Computed values

Q: What does r2SCAN+rVV10 give for germanium diiodide (GeI2) (space group P6_3mc)?
A: The total spin moment per formula unit is 0.00 μB.

Q: What does PBEsol give for RbTbS2 (space group R-3m) (remark: other calculations of this phase find no net moment)?
A: The total spin moment per formula unit is 6.0 μB.